Within r2SCAN, a self-trapped electron in Heusler Ru2TiSn (space group Fm-3m) (remark: no self-trapped carrier was found) is found to have a self-trapping energy of 0.00 eV.
Within r2SCAN, a neutral gallium-on-antimony antisite (next to 4 In) in In3GaPSb3 (space group P1) (32-atom cell) is found to have an average nearest-neighbor outward relaxation at the defect site of -0.173 Å and a largest displacement of a host atom of 0.202 Å.
Al2Te5 (space group C2/m) was studied in r2SCAN+rVV10, where its hole mass along the b-axis equals 0.27 m0, its mh* (4° from c) equals 0.71 m0 and its mh at 4° to the (100) plane normal equals 1.4 m0.
Sc6SiSe2S3 (space group C2/m) was studied in r2SCAN, where its g(EF) equals 0.43 per eV per atom.
Fe14CoAl (space group Cmmm) was studied in PBEsol+DMFT at 600 K with a fixed double counting, where its magnetic-ion share of the DMFT DOS at the gap edge where that share is smaller (0 if gapless or if a wide band sets the gap) equals 0.00 % and its DMFT lasting moment m averaged over the Fe sites equals 1.83 μ_B.
Within r2SCAN+rVV10, Cs2SnBr2F4 (space group I4/mmm) is found to have a conduction-band effective mass of 0.55 m0.
Pd2B (space group Pnnm) was studied in r2SCAN, where its maximum phonon energy equals 82 meV.
Within PET-MAD-S 1.6 (machine-learned potential), TaMo7 (space group Immm) is found to have a shear modulus (VRH average) of 97.60 GPa, a polycrystalline Young's modulus (Hill) of 247.4 GPa, an isotropic Poisson ratio (VRH) of 0.267, a longitudinal acoustic velocity (polycrystalline average) of 5.273 km/s, a speed of sound (shear waves, polycrystal) of 2.972 km/s and a Debye temperature from elastic constants of 390.5 K.
Within r2SCAN, Sr2Cu3 (space group Cmcm) is found to have an average partial charge on strontium by Bader partitioning of 1.27 e and an average partial charge on copper by Bader partitioning of -0.85 e.
ZrVO4 (space group C2/m) was studied in r2SCAN+U, where its Δa/a0 in percent at a ΔV/V0 of 1% equals 0.23, its percent change in lattice parameter b per 1% change in volume equals 0.43 and its percent change in lattice parameter c per 1% change in volume equals 0.18.
iron trifluoride (space group I41/amd) was studied in r2SCAN+U, where its net magnetization equals 0.0 Bohr magnetons per atom.
CaZnP14 (space group Pnma) was studied in HSE06, where its calculated electronic band gap equals 1.9 eV.
Within r2SCAN, B3 aluminium phosphide is found to have an Al rms vibrational amplitude per axis at 0 K of 5.1 pm, an Al rms vibrational amplitude per axis at 300 K of 8.6 pm, a P rms vibrational amplitude per axis at 0 K of 4.8 pm and a P rms vibrational amplitude per axis at 300 K of 8.2 pm.
The (111) surface of Ru2CrSn (space group Fm-3m) (ending in 0.25 Cr (out of Cr) over 0.75 Ru (out of Ru) and Sn) was studied in r2SCAN, where its work function φ equals 3.9 eV.
Within DD-RSH-CAM, a missing oxygen atom in orthorhombic perovskite scandium aluminate (site 8d at 0.19 0.56 0.69) (remark: further charges may be stable) is found to have a charge-state transition level (+/2+) referenced to the VBM of 4.30 eV, a charge-state transition level (+/2+) under the CBM of 3.94 eV, a charge-state transition level (0/+) referenced to the VBM of 4.86 eV, a charge-state transition level (0/+) under the CBM of 3.38 eV, a charge-state transition level (−/0) referenced to the VBM of 7.16 eV and a charge-state transition level (−/0) under the CBM of 1.08 eV.
Within PBEsol, Ca2Au (space group I4/mmm) (remark: doubtful) is found to have an electronic density of states near the Fermi level (within about 0.2 eV) of 0.744 states/eV per atom and a mean carrier speed at the Fermi energy of 4.999 10⁵ m/s.
Within r2SCAN, MnNi4 (space group I4/m) is found to have an imaginary part of the interband dielectric function at 3 eV of 12 and an imaginary part of the interband dielectric function at 5 eV of 7.1.
RbNa2Sn2Br7 (space group Imm2) was studied in r2SCAN+rVV10, where its EFG Vzz (Rb) equals -0.49 ×10²¹ V/m², its asymmetry parameter of the electric field gradient at Rb equals 0.47, its magnitude of the Rb quadrupole coupling constant equals 1.58 MHz, its frequency of the uppermost Rb NQR line equals 0.817 MHz, its EFG Vzz (Na) equals 0.21 ×10²¹ V/m² and its asymmetry parameter of the electric field gradient at Na equals 0.34.
Na3TbEr2O6 (space group C2/m) was studied in r2SCAN (remark: 4f levels left out), where its energy above the convex hull equals 10 meV per atom and its ρ equals 6.71 g/cm3.
Within r2SCAN, SrPd2InSi (space group P4/nmm) is found to have a Drude plasma frequency of 4.90 eV, a r.m.s. Fermi speed of 5.81 ×10⁵ m/s, a ρλ of 13.0 ×10⁻¹⁶ Ω m², a minimum plasma frequency of 4.03 eV, a largest principal plasma frequency of 5.29 eV and a best-axis ρλ of 11.2 ×10⁻¹⁶ Ω m².
Within Boltzmann transport at a constant relaxation time (r2SCAN's bands fitted to HSE06's, with spin-orbit coupling), OsGa2 (space group I4/mmm) is found to have a Seebeck coefficient at 600 K and an electron concentration of 10²⁰ cm⁻³ in the constant relaxation time approximation of -242 μV/K, a conductivity effective mass at a hole concentration of 10²⁰ cm⁻³ and 600 K of 0.21 m0, a CRTA Seebeck coefficient α at a p-type carrier density of 10²⁰ cm⁻³ and 600 K of 125 μV/K, a peak σS² along the most favorable axis relative to σS² along the least favorable axis at equal n-type doping (600 K) of 1.8, a p-type power factor anisotropy at 600 K (best-axis peak over worst-axis value at the same doping) of 1.8 and a complexity factor (n-type, 10²⁰ carriers/cm³, 600 K) of 4.5.
Within r2SCAN, Nb3Mo3SnGe (space group R3) is found to have a ρ of 9.41 g/cm3, a formation energy ΔEcp relative to the most competing phases of 20 meV per atom, a cohesive energy (E_coh) of 5.64 eV atom⁻¹ and a total density of states (TDOS) at EF of 0.38 per eV per atom.
Within r2SCAN, SrPt2Al5 (space group Immm) is found to have a shear modulus G of 53.5 GPa, a Young's modulus of 133 GPa, a negative ratio of transverse to axial strain of 0.25, a ρ of 6.69 g/cm3, a bulk modulus of elasticity of 86.8 GPa and an AU of 0.13.
Within r2SCAN, Ba2Pt3Zn5 (space group Ibam) is found to have an imaginary part of the interband dielectric function at 3 eV of 9.0 and an imaginary part of the interband dielectric function at 5 eV of 4.3.
NiGa2Se4 (space group P1) was studied in r2SCAN, where its mh at 17° to the (100) plane normal equals 1.6 m0, its hole effective mass along a direction 5° from [111] equals 2.0 m0 and its hole effective mass along a direction 26° from [01−1] equals 2.4 m0.
Within r2SCAN, ZnAl6 (space group Cmcm) is found to have a g(EF) of 0.35 per eV per atom.
Be2Cd3STe4 (space group Imm2) (at 2 GPa) was studied in r2SCAN, where its static relative permittivity equals 10.
Within r2SCAN, Y2AgZn2 (space group C2/m) is found to have a volume of 22 Å³/atom.
Within r2SCAN+rVV10, the ZrN(100)/HfSiO4(110) interface is found to have a shortest film–substrate distance of 2.21 Å and an interface dipole of -1.87 eV.
YPu5P6 (space group C2/m) was studied in r2SCAN, where its (ρλ)_max (worst transport axis) equals 84.8 ×10⁻¹⁶ Ω m² and its spin polarization P of the electric current equals -62 %.
AgPtAsS2 (space group Cmc21) was studied in r2SCAN with spin–orbit coupling (remark: The undoped crystal's own electrons and holes change the coefficient by 10 μV/K or more up to 10¹⁸ per cm³ at 300 K, up to 10¹⁹ at 600 K and up to 10²⁰ at 900 K, and the second set's often at heavier doping and lower temperature too. Those values, of which some even have their sign reversed, hang on the gap, and on giving electrons and holes the same relaxation time. r2SCAN usually makes a gap too narrow. HSE06 gives these bands a gap of 0.69 eV), where its electrical conductivity per relaxation time σ/τ of the undoped material at 300 K equals 0.029 ×10¹⁸ per Ω m s, its electrical conductivity per relaxation time σ/τ of the undoped material at 600 K equals 0.63 ×10¹⁸ per Ω m s and its electrical conductivity per relaxation time σ/τ of the undoped material at 900 K equals 2.4 ×10¹⁸ per Ω m s.
Within PBEsol+D3, In3AlN2P2 (space group Amm2) is found to have a formation energy of -0.2 eV atom⁻¹.